Simulation summary

[DFT (r2SCAN)] tetragonal Ta2WAl (No. 123): (ρλ)_ab = 15.17 10⁻¹⁶ Ω m², ρ0λ along c = 28.51 10⁻¹⁶ Ω m²
[DFT (r2SCAN)] trigonal W2Si (No. 164): (ρλ)_ab = 7.322 10⁻¹⁶ Ω m², ρ0λ along c = 5.465 10⁻¹⁶ Ω m²
[DFT (r2SCAN)] rhombohedral Ta2AlC (No. 160): (ρλ)_ab = 10.17 10⁻¹⁶ Ω m², ρ0λ along c = 47.92 10⁻¹⁶ Ω m²
[DFT-PBEsol] rhombohedral Hf2V3Ag (No. 166): (ρλ)_ab = 10.37 10⁻¹⁶ Ω m², ρ0λ along c = 13.75 10⁻¹⁶ Ω m², ν_VRH = 0.304, longitudinal wave velocity of the polycrystalline aggregate = 4.966 km/s, transverse sound velocity vt of the polycrystalline aggregate = 2.635 km/s, θD^el = 345.9 K
[DFT-PBEsol] tetragonal La2NiCuC (No. 123), lattice fixed to that of La2NiZnC: (ρλ)_ab = 17.51 10⁻¹⁶ Ω m², ρ0λ along c = 6.848 10⁻¹⁶ Ω m²
[DFT-PBEsol] hexagonal NbGe (No. 194): (ρλ)_ab = 8.895 10⁻¹⁶ Ω m², ρ0λ along c = 6.008 10⁻¹⁶ Ω m²
[DFT-PBEsol] tetragonal RhIr2 (No. 139), lattice fixed to that of RhCu2: (ρλ)_ab = 3.376 10⁻¹⁶ Ω m², ρ0λ along c = 4.406 10⁻¹⁶ Ω m²
[DFT (r2SCAN)] tetragonal Y2CoCuC (No. 123), lattice fixed to that of Y2CoPdC: (ρλ)_ab = 20.81 10⁻¹⁶ Ω m², ρ0λ along c = 11.16 10⁻¹⁶ Ω m²